Calculated properties

Compound	Space group	Theory	r2SCAN square-wire resistivity ρ (w = 8 nm, T = 300 K) [micro-ohm cm]
ScHf2Sb	P42/mmc	r2SCAN	65.9
Ti2BeB3	Imm2	r2SCAN	21.3